First-principles data

rhombohedral Ga2CuLa (R-3m, no. 166) / GGA-PBEsol / elastic tensor component C13: 50.45 GPa / elastic tensor component C33: 117.0 GPa / elastic tensor component C44: 53.15 GPa / direction-averaged ωp: 4.416 eV / intraband plasma frequency ωp (E ∥ ab): 4.817 eV / Drude plasma frequency for light polarized along c: 3.478 eV
tetragonal SnCuPd2 (P4/mmm, no. 123) / rev-vdW-DF2 / elastic tensor component C13: 118.1 GPa / elastic tensor component C33: 184.5 GPa / elastic tensor component C44: 51.76 GPa / Poisson's ratio (Voigt–Reuss–Hill average): 0.356 / longitudinal sound velocity vl (polycrystalline): 4.379 km/s / transverse wave speed cT in a polycrystalline solid: 2.071 km/s
Ag2GaAlS4 (I-4) / LDA / elastic tensor component C13: 72.09 GPa / elastic tensor component C33: 96.97 GPa / elastic tensor component C44: 28.34 GPa / Poisson's ratio (Voigt–Reuss–Hill average): 0.373 / longitudinal sound velocity vl (polycrystalline): 5.008 km/s / transverse wave speed cT in a polycrystalline solid: 2.254 km/s
rhombohedral GaLiPdBa (R3m, no. 160) / GGA-PBEsol / elastic tensor component C13: 21.39 GPa / elastic tensor component C33: 53.98 GPa / elastic tensor component C44: 7.48 GPa / Poisson's ratio (Voigt–Reuss–Hill average): 0.354 / longitudinal sound velocity vl (polycrystalline): 3.300 km/s / transverse wave speed cT in a polycrystalline solid: 1.568 km/s
La2PtAl (R3m) / GGA-PBEsol / elastic tensor component C13: 32.43 GPa / elastic tensor component C33: 43.98 GPa / elastic tensor component C44: 40.27 GPa / Poisson's ratio (Voigt–Reuss–Hill average): 0.220 / longitudinal sound velocity vl (polycrystalline): 3.279 km/s / transverse wave speed cT in a polycrystalline solid: 1.965 km/s
tetragonal SnCu2Ag (P4mm, no. 99) / HSE / elastic tensor component C13: 69.90 GPa / elastic tensor component C33: 102.3 GPa / elastic tensor component C44: 21.52 GPa / Poisson's ratio (Voigt–Reuss–Hill average): 0.374 / longitudinal sound velocity vl (polycrystalline): 3.619 km/s / transverse wave speed cT in a polycrystalline solid: 1.622 km/s
trigonal Al2Ga4As3P3 (P3m1, no. 156) / r²SCAN / elastic tensor component C13: 37.59 GPa / elastic tensor component C33: 169.0 GPa / elastic tensor component C44: 44.71 GPa / Poisson's ratio (Voigt–Reuss–Hill average): 0.241 / empirically predicted hardness HV: 7.691 GPa / longitudinal sound velocity vl (polycrystalline): 5.973 km/s
NbPd2Cu (P4/mmm) / HISS (remark: doubtful: it relaxed to a cell whose proportions differ from the given one's by over 8%) / elastic tensor component C13: 149.0 GPa / elastic tensor component C33: 227.8 GPa / elastic tensor component C44: 29.03 GPa / highest spin magnetic moment among all atomic sites: 1.407 μ_B / Poisson's ratio (Voigt–Reuss–Hill average): 0.394 / longitudinal sound velocity vl (polycrystalline): 4.564 km/s